crystal; space group; theory; cell volume V (60 atoms) [Å³]
Pb₆SnO₈; Fm-3m; N12; 1072